Simulation summary

We ran r2SCAN shifted to the HSE06 gap on BaAlPaO5 (C2/c, #15) and found that its n(0) is 1.83, its electronic contribution to the dielectric constant is 3.33, its real part of the complex refractive index at 589 nm is 1.85, its birefringence Δn at long wavelengths is 0.036, its refractive-index anisotropy at 589 nm is 0.038 and its Vd is 45.